formula; space group; case; theory; remark; result
Mg₂Ga₂SeS₄; P3̄m1, trigonal; for T = 300 K; r2SCAN+rVV10; -; "median group speed of heat-carrying modes in the direction of best heat conduction 2.2 km s⁻¹; median τ of heat-carrying phonons along the κ_max direction 15 ps"
Co₂MnGe (110)/GaP (110) contact; -; -; r2SCAN+rVV10 with HSE06 band edges; this method failed a lab check: a barrier's change between two metals on one substrate; "n-SBH 0.76 eV; p-SBH 1.45 eV"
monolayer MoS₂ stacked on monolayer SnS₂; -; -; r2SCAN+rVV10; -; "interlayer binding energy per unit area 14.89 meV Å⁻²; interlayer distance 3.392 Å; interface dipole 0.04 eV"
2H-molybdenum diselenide; P6₃/mmc, hexagonal; -; r2SCAN+rVV10; -; "Mo root mean square displacement (1D RMSD) at 298 K 0.067 Å; Se root mean square displacement (1D RMSD) at 298 K 0.075 Å"
CuIn₂Al₂F₁₅; P1̄, triclinic; -; r2SCAN+rVV10; -; formation energy from the elements -3.03 eV/atom
SrFeSbO₅; C2/c, monoclinic; -; r2SCAN+U and HSE06; -; "optical permittivity ε_opt 3.70; ε_ion 7.60; index of refraction 1.92; linear birefringence 0.107; normal-incidence reflectance below the band gap 0.100; high-frequency polarizability α_∞ 12.4 Å³ per formula unit"
Sc2ZrGa4; I4/mmm; -; r²SCAN; -; calculated E_gap 0.00 eV
Cs₂AcNpSe₄; P2/m, monoclinic; -; r2SCAN+rVV10; -; "Cs 5p electron count per atom (filled states) 6.0; centroid of the occupied Cs 5p PDOS (E_VBM = 0) -9.37 eV; Ac 6d electron count per atom (filled states) 1.8; Ac 5f electron count per atom (filled states) 0.4; centroid of the occupied Ac 5f PDOS (E_VBM = 0) -2.35 eV; Np 6d electron count per atom (filled states) 1.8"
CaRh₂Zn₂B; P4/mmm, tetragonal; -; r²SCAN; -; maximum ρλ over the transport axes 16.6 ×10⁻¹⁶ Ω m²
Mg4Pd2GeSi; P-6m2; -; r²SCAN; -; "optical absorption per unit volume of a small spherical particle in water between 400 and 700 nm 15 μm²/μm³; optical absorption per unit volume of a small spherical particle in water between 700 and 1350 nm 5.1 μm²/μm³"
Al2BiSbO8; Cmmm; -; MGGAC; -; harmonic mean of the directional hole effective masses 1.347 m_e
BaPd₄In₆; I4̄2m, tetragonal; -; r²SCAN; -; "electric field gradient (EFG) V_zz at barium nuclei 8.83 ×10²¹ V/m²; electric field gradient asymmetry η at the barium nucleus 0.00; Ba quadrupolar coupling magnitude 50.4 MHz; highest Ba NQR frequency 25.2 MHz; electric field gradient (EFG) V_zz at palladium nuclei -4.47 ×10²¹ V/m²; electric field gradient asymmetry η at the palladium nucleus 0.45"
MgCuGa; P6̄2m, hexagonal; -; r²SCAN; -; B_0 82 GPa
Cs₈Sb₂S; Immm, orthorhombic; -; r2SCAN+rVV10; -; "minimum cesium–sulfur bond distance d_min 3.41 Å; shortest Cs–Cs distance 3.78 Å; minimum cesium–antimony bond distance d_min 3.87 Å"
Eu₅Sn₃S₁₂; Pmc2₁, orthorhombic; -; r²SCAN; -; Fermi-level density of states 1.05 per eV per atom
Bi2SiO5; Cmc21; +3.6% shear strain between [001] and [010]; r²SCAN; -; "lowest Γ-point phonon frequency excluding acoustic modes (imaginary reported as negative) 58.19 1/cm; average high-frequency dielectric constant 4.545; direction-averaged n(0) 2.132"
CoIrPd; Pmmn; -; r2SCAN+SOC; -; "MAE density 3.81 MJ/m³; magnetocrystalline energy 0.96 meV per magnetic atom; magnetic anisotropy field H_K 16 T; magnetic hardness parameter 3.56; BH_max limit 75 kJ/m³; magnetization due to electron spin 0.61 T"
Sr₅Ca₃Mn₅Ti₃O₂₄; P1, triclinic; -; r2SCAN+U shifted to the HSE06 gap; -; "RI (long-wavelength limit) 2.44; optical permittivity ε_opt 5.95; refractive index at a wavelength of 589 nm 2.69; zero-frequency electronic birefringence Δn(0) 0.031; birefringence at a wavelength of 589 nm 0.096; threshold energy for direct absorption of 1 per micrometer 2.35 eV"
Ca₃Bi₂O; Cmcm, orthorhombic; (130) surface plane; r²SCAN; on (130), next to Ca and O; "r²SCAN barrier height ΔE‡ for dissociating adsorbed H₂ 0.67 eV; DFT-r2SCAN reaction barrier for H₂ dissociation starting from the free molecule and clean surface 0.579 eV; r2SCAN energy of H₂ fragments coadsorbed on neighboring sites 0.23 eV; r2SCAN transition-state energy for H₂ dissociation 0.58 eV"
K₃Bi₃PuS₈; R3̄m, rhombohedral; -; r2SCAN+rVV10; -; conduction-band effective mass 11.00 m_e
FeGeOS; P2₁2₁2₁, orthorhombic; -; r2SCAN shifted to the HSE06 gap; -; "calculated absorption onset relative to the band gap 0.12 eV; threshold energy for direct absorption of 10 per micrometer 2.65 eV; direct contribution to the absorption coefficient at 589 nm 0.00 per μm; photovoltaic efficiency limit of a 0.5 μm film from direct optical transitions 13.9 %"
Zr4PdCu3; Pmm2; -; r²SCAN; -; "electric field gradient (EFG) V_zz at palladium nuclei 11.2 ×10²¹ V/m²; electric field gradient asymmetry η at the palladium nucleus 0.45; Pd quadrupolar coupling magnitude 179 MHz; highest Pd NQR frequency 51.7 MHz"
BSi₂P; I4̄2d, tetragonal; +1.2% strain applied along the [100] axis; v2-sregTM; -; calculated E_gap 0.36 eV
Ba₂Y(CO₃)₂F₃; Pbcn, orthorhombic; neutral O vacancy defect, lattice site 8d, (x, y, z) = (0.2, 0.12, 0.86), μ_O at the O-rich limit; r²SCAN; -; "E_f (unrelaxed) 5.25 eV; total magnetic moment change ΔM 0.0 μB"